Within r2SCAN with HSE06 band edges, a phosphorus atom occupying a silicon lattice site in calcio-olivine (Ca2SiO4) (growth conditions giving the lowest defect formation energy) is found to have an E_form (EF at midgap) of -0.72 eV.
A selenium-on-tellurium antisite in tetradymite-type Sb2Te2Se (growth conditions giving the lowest defect formation energy) was studied in r2SCAN+rVV10 with HSE06 band edges, where its E_form (EF at midgap) equals 0.05 eV.
An oxygen vacancy in Ca2HfZrO6 [P21/c] (4e site, x = 0.35, y = 0.04, z = 0.25, in the growth limit that most favours the defect) was studied in r2SCAN with HSE06 band edges (remark: further charges may be stable), where its E_form (EF at midgap) equals -0.77 eV.
Within r2SCAN+rVV10 with HSE06 band edges, an ytterbium atom occupying a germanium lattice site in GeS2 [P42/nmc] (growth conditions giving the lowest defect formation energy) (remark: further charges may be stable) is found to have an E_form (EF at midgap) of 2.05 eV.
Within r2SCAN with HSE06 band edges, a hydrogen interstitial in melilite-type Ba2MgGe2O7 (growth conditions giving the lowest defect formation energy) is found to have an E_form (EF at midgap) of 0.72 eV.
An oxygen atom occupying an arsenic lattice site in Zn2Sn2As3N [C2] (Wyckoff position 2a at (0, 0.73, 0), chemical potentials set by the host's decomposition phases) was studied in r2SCAN with HSE06 band edges, where its E_form (EF at midgap) equals 0.95 eV.
Within r2SCAN with HSE06 band edges, a copper vacancy in Cu2SiS3 [Cmc21] (growth conditions giving the lowest defect formation energy) is found to have an E_form (EF at midgap) of 0.05 eV.
O on Te's site in Rb2Te3 [Pnma] (site 4c at 0.24 0.25 0.78, in the growth that favours it most) was studied in r2SCAN+rVV10 with HSE06 band edges (remark: further charges may be stable), where its E_form (EF at midgap) equals 1.23 eV.
Within r2SCAN with HSE06 band edges, a selenium-on-mercury antisite in HgRh2Se4 [Fd-3m] (growth conditions giving the lowest defect formation energy) (remark: further charges may be stable) is found to have an E_form (EF at midgap) of 1.38 eV.
An erbium atom occupying a lithium lattice site in K2LiGaF6 [Fm-3m] (growth conditions giving the lowest defect formation energy) was studied in r2SCAN with HSE06 band edges, where its E_form (EF at midgap) equals 0.39 eV.
Within r2SCAN with HSE06 band edges, O vacancy in Bi10O12(SeO4)3 [C2] (site 4c at 0.22 0.28 0.31, in equilibrium with the phases into which the crystal would decompose) is found to have an E_form (EF at midgap) of 1.65 eV.
A lead atom occupying a bismuth lattice site in BiInSe3 [R3m] (growth conditions giving the lowest defect formation energy) was studied in r2SCAN+rVV10 with HSE06 band edges, where its E_form (EF at midgap) equals 0.08 eV.
A carbon atom occupying a phosphorus lattice site in HgIn4P4S [R3m] (lattice site 3a (0 0 0.25), growth environment most favourable for its incorporation) was studied in r2SCAN+rVV10 with HSE06 band edges, where its E_form (EF at midgap) equals 3.02 eV.
A molybdenum atom occupying a silicon lattice site in 3C-SiC [F-43m] (growth conditions giving the lowest defect formation energy) was studied in r2SCAN with HSE06 band edges, where its E_form (EF at midgap) equals 3.29 eV.
Within r2SCAN with HSE06 band edges, a nitrogen atom occupying an oxygen lattice site in tetragonal garnet CaGeO3 (Wyckoff site 16f, x = 0.14, y = 0.47, z = 0.56, optimal growth conditions for forming this defect) (remark: further charges may be stable) is found to have an E_form (EF at midgap) of 2.89 eV.
O on As's site in chalcopyrite CdSiAs2 [I-42d] (in the growth that favours it most) was studied in r2SCAN with HSE06 band edges, where its E_form (EF at midgap) equals 2.28 eV.